Calculated properties

With a learned potential, harmonic, at constant volume, on a structure that the potential relaxed and DFT didn't, we obtain for TiNF in Pmmn a constant-volume heat capacity C$_V$ at 298 K (MLIP, harmonic approximation) of 55.8 J/(mol K).
With PET-OMat, harmonic, at constant volume, on a structure that the potential relaxed and DFT didn't, we obtain for lanthanum cobalt oxide (LaCoO3) in P-1, No. 2 a constant-volume heat capacity C$_V$ at 298 K (MLIP, harmonic approximation) of 106.0 J/(mol K). Measurements on LaCoO3 (R-3c) find a heat capacity of 106 J/(mol K) (298 K).
With a learned potential, harmonic, at constant volume, on a structure that the potential relaxed and DFT didn't, we obtain for NiIr$_3$Be$_2$ in Cmcm, No. 63 (element: Ni) a constant-volume heat capacity C$_V$ at 298 K (MLIP, harmonic approximation) of 129.0 J/(mol K).
Calculations on YNi$_4$B in P6/mmm, No. 191 with PET-MAD, harmonic, at constant volume, on a structure that the potential relaxed and DFT didn't yield a constant-volume heat capacity C$_V$ at 298 K (MLIP, harmonic approximation) of 130.8 J/(mol K).
Calculations on Li$_6$B$_3$Sb in C2/m, No. 12 with a learned potential, harmonic, at constant volume, on a structure that the potential relaxed and DFT didn't yield a constant-volume heat capacity C$_V$ at 298 K (MLIP, harmonic approximation) of 194 J/(mol K).
With a learned potential, harmonic, at constant volume, on a structure that the potential relaxed and DFT didn't, we obtain for Li$_2$MgAu$_3$ in P4/mmm, No. 123 (element: Au) a constant-volume heat capacity C$_V$ at 298 K (MLIP, harmonic approximation) of 135.0 J/(mol K).
With PET-MAD, harmonic, at constant volume, on a structure that the potential relaxed and DFT didn't, we obtain for Ba$_2$Ta$_4$Se$_5$S$_3$ in Cm, No. 8 a constant-volume heat capacity C$_V$ at 298 K (MLIP, harmonic approximation) of 325 J/(mol K).
With a learned potential, harmonic, at constant volume, on a structure that the potential relaxed and DFT didn't, we obtain for KCu$_4$Se$_4$ in I4/m, No. 87 (element: K) a constant-volume heat capacity C$_V$ at 298 K (MLIP, harmonic approximation) of 215.1 J/(mol K).
With a learned potential, harmonic, at constant volume, on a structure that the potential relaxed and DFT didn't, we obtain for RbBaCuC$_4$ in R3m, No. 160 a constant-volume heat capacity C$_V$ at 298 K (MLIP, harmonic approximation) of 142.1 J/(mol K).
Calculations on C2S (Ca2SiO4) in Pna2$_1$, No. 33 with a learned potential, harmonic, at constant volume, on a structure that the potential relaxed and DFT didn't yield a constant-volume heat capacity C$_V$ at 298 K (MLIP, harmonic approximation) of 125.3 J/(mol K). Experiment gives Ca2SiO4 (γ, Pnma) a heat capacity of 126.8 J/(mol K) (298.15 K, prepared from reagent-grade calcium carbonate and silica).
Calculations on KPtTl in Pnma, No. 62 with a learned potential, harmonic, at constant volume, on a structure that the potential relaxed and DFT didn't yield a constant-volume heat capacity C$_V$ at 298 K (MLIP, harmonic approximation) of 73.2 J/(mol K).
Calculations on InSbSe$_2$ in R3m, No. 160 with a learned potential, harmonic, at constant volume, on a structure that the potential relaxed and DFT didn't yield a constant-volume heat capacity C$_V$ at 298 K (MLIP, harmonic approximation) of 98.0 J/(mol K).
Calculations on SrMg$_2$Sn$_2$ in I4/mmm, No. 139 (element: Sr) with a learned potential, harmonic, at constant volume, on a structure that the potential relaxed and DFT didn't yield a constant-volume heat capacity C$_V$ at 298 K (MLIP, harmonic approximation) of 119.0 J/(mol K).
With PET-MAD, harmonic, at constant volume, on a structure that the potential relaxed and DFT didn't, we obtain for ThRu$_2$ in P6$_3$/mmc, No. 194 a constant-volume heat capacity C$_V$ at 298 K (MLIP, harmonic approximation) of 72.6 J/(mol K).
With PET-MAD, harmonic, at constant volume, on a structure that the potential relaxed and DFT didn't, we obtain for LuPt2Ga2 in I4/mmm a constant-volume heat capacity C$_V$ at 298 K (MLIP, harmonic approximation) of 120.5 J/(mol K).
With a learned potential, harmonic, at constant volume, on a structure that the potential relaxed and DFT didn't, we obtain for Zr$_8$Ti$_2$Sb$_7$ in P-31m, No. 162 a constant-volume heat capacity C$_V$ at 298 K (MLIP, harmonic approximation) of 401 J/(mol K).
Calculations on GaBr in P-3m1 with a learned potential, harmonic, at constant volume, on a structure that the potential relaxed and DFT didn't yield a constant-volume heat capacity C$_V$ at 298 K (MLIP, harmonic approximation) of 47.8 J/(mol K).
Calculations on Th$_2$SiP$_6$O$_{21}$ in P2$_1$, No. 4 with PET-MAD, harmonic, at constant volume, on a structure that the potential relaxed and DFT didn't yield a constant-volume heat capacity C$_V$ at 298 K (MLIP, harmonic approximation) of 477 J/(mol K).
Calculations on Cs2NaRhF6 in Fm-3m with a learned potential, harmonic, at constant volume, on a structure that the potential relaxed and DFT didn't yield a constant-volume heat capacity C$_V$ at 298 K (MLIP, harmonic approximation) of 218 J/(mol K).
With a learned potential, harmonic, at constant volume, on a structure that the potential relaxed and DFT didn't, we obtain for LuIr$_2$B$_2$ in Fddd, No. 70 a constant-volume heat capacity C$_V$ at 298 K (MLIP, harmonic approximation) of 102.5 J/(mol K).
Calculations on RhH$_3$ in Immm, No. 71 with a learned potential, harmonic, at constant volume, on a structure that the potential relaxed and DFT didn't yield a constant-volume heat capacity C$_V$ at 298 K (MLIP, harmonic approximation) of 40.0 J/(mol K).
Calculations on SrTc$_2$N$_2$ in P-3m1, No. 164 (element: Tc) with a learned potential, harmonic, at constant volume, on a structure that the potential relaxed and DFT didn't yield a constant-volume heat capacity C$_V$ at 298 K (MLIP, harmonic approximation) of 99.5 J/(mol K).
Calculations on Li$_8$Y in I4/mmm, No. 139 (element: Y) with a learned potential, harmonic, at constant volume, on a structure that the potential relaxed and DFT didn't yield a constant-volume heat capacity C$_V$ at 298 K (MLIP, harmonic approximation) of 205.2 J/(mol K).
Calculations on TlCuBe$_2$Te$_4$ in I-4, No. 82 with a learned potential, harmonic, at constant volume, on a structure that the potential relaxed and DFT didn't yield a constant-volume heat capacity C$_V$ at 298 K (MLIP, harmonic approximation) of 180.0 J/(mol K).
Calculations on Ba2Sr3O5 in I4/mmm with a learned potential, harmonic, at constant volume, on a structure that the potential relaxed and DFT didn't yield a constant-volume heat capacity C$_V$ at 298 K (MLIP, harmonic approximation) of 227 J/(mol K).
Calculations on LiZrRuSn in F-43m, No. 216 with a learned potential, harmonic, at constant volume, on a structure that the potential relaxed and DFT didn't yield a constant-volume heat capacity C$_V$ at 298 K (MLIP, harmonic approximation) of 90.4 J/(mol K).
Calculations on Rb$_2$K$_3$LaCl$_8$ in R-3m, No. 166 with PET-MAD, harmonic, at constant volume, on a structure that the potential relaxed and DFT didn't yield a constant-volume heat capacity C$_V$ at 298 K (MLIP, harmonic approximation) of 339 J/(mol K).
With a learned potential, harmonic, at constant volume, on a structure that the potential relaxed and DFT didn't, we obtain for NaLiZrF$_6$ in P-31m, No. 162 (element: Li) a constant-volume heat capacity C$_V$ at 298 K (MLIP, harmonic approximation) of 189.0 J/(mol K).
Calculations on Na6Mn5Te8 in C2 with a learned potential, harmonic, at constant volume, on a structure that the potential relaxed and DFT didn't yield a constant-volume heat capacity C$_V$ at 298 K (MLIP, harmonic approximation) of 460 J/(mol K).
With a learned potential, harmonic, at constant volume, on a structure that the potential relaxed and DFT didn't, we obtain for CsCdP in P63/mmc a constant-volume heat capacity C$_V$ at 298 K (MLIP, harmonic approximation) of 71.4 J/(mol K).
Calculations on OsBeGe in I4mm, No. 107 (element: Ge) with a learned potential, harmonic, at constant volume, on a structure that the potential relaxed and DFT didn't yield a constant-volume heat capacity C$_V$ at 298 K (MLIP, harmonic approximation) of 63.9 J/(mol K).
Calculations on ScMoO$_4$ in C2/m, No. 12 with a learned potential, harmonic, at constant volume, on a structure that the potential relaxed and DFT didn't yield a constant-volume heat capacity C$_V$ at 298 K (MLIP, harmonic approximation) of 110.4 J/(mol K).